Computed values

* triclinic LiBaHg2F8 (space group P-1, No. 2): DFT (r2SCAN) computed energy gap Eg in the insulating spin channel 3.36 eV
* rhombohedral SrRh(BO3)2 (space group R-3, No. 148): DFT (r2SCAN) computed energy gap Eg in the insulating spin channel 2.69 eV